First-principles data

formula & theory & result \\
\hline
W5Si3 (110)/AlAsO4 (01-12) & r²SCAN+rVV10 & shortest distance across 1.92 Å; interface dipole -1.33 eV \\
Zr3O (0001)/WS2 (0001) & r²SCAN+rVV10 & shortest distance across 2.56 Å; interface dipole -0.15 eV \\
SrSn (001)/cubic CdS (110) & r²SCAN+rVV10 & shortest distance across 2.76 Å; interface dipole -1.88 eV \\
NbIr3 (110)/hexagonal BN (0001) & r²SCAN+rVV10 & shortest distance across 2.32 Å; interface dipole 1.25 eV \\
Pt (111)/Ta2O5 (100) & r²SCAN+rVV10 & shortest distance across 2.10 Å; interface dipole 0.485 eV \\
MgAl2O4 (100)/MgO (100) & r²SCAN+rVV10 & shortest distance across 1.87 Å \\
Pd (100)/V2Se9 (110) & r²SCAN+rVV10 & shortest distance across 2.34 Å; interface dipole 0.05 eV \\
LaZn5 (10-10)/Er2O2Se (0001) & r²SCAN+rVV10 & shortest distance across 2.08 Å; interface dipole 1.03 eV \\
WC (10-11)/SrAgP (0001) & r²SCAN+rVV10 & shortest distance across 2.39 Å; interface dipole -0.429 eV \\
I41md NbP(001) on I4/mmm SnF4(001) & r²SCAN+rVV10 & shortest distance across 2.06 Å; interface dipole -2.36 eV \\
Cu2O (110)/ZnTe (110) & r²SCAN+rVV10 & shortest distance across 1.98 Å; interface dipole -0.265 eV \\
TaP (001)/Cr3C (001) & r²SCAN+rVV10 & shortest distance across 2.39 Å; contact potential 0.0538 eV \\